DFT results

Rh₆Bi₃Te₈Se (P1), middle dopant pair
functional: HSE06
remark: doubtful: it includes the strain energy of another functional's geometry
interaction energy of the pair (negative for attraction): 0.081 eV

Cu₆As₂PS₇ (P1), two dopants in close proximity
functional: r²SCAN
remark: doubtful: the reference from which the result counts may be unsound
interaction energy of the pair (negative for attraction): -0.133 eV